SevenNet-0 (machine-learned potential) gives a substitutional antimony impurity at the phosphorus site (Sb$_{\mathrm{P}}$) in MgPt$_5$P (space group P4/mmm) (on 1 of 4 sublattice sites) a substitution energy of 1.39 eV.
r2SCAN predicts that a substitutional indium impurity at the zinc site (In$_{\mathrm{Zn}}$) (site 2 of 2) in CdHgZnTe$_3$ (space group P3m1) (on 1 of 8 sublattice sites) (remark: doubtful) has a substitution energy of 0.70 eV.
PBEsol predicts that a substitutional aluminum impurity at the gallium site (Al$_{\mathrm{Ga}}$) in KGaSb$_4$ (space group Pnma) (on 1 of 8 sublattice sites) has a substitution energy of 0.05 eV.
r2SCAN gives Ge substituting for Sb in PdNiSb (space group F-43m) (1 in 8) a substitution energy of 0.52 eV.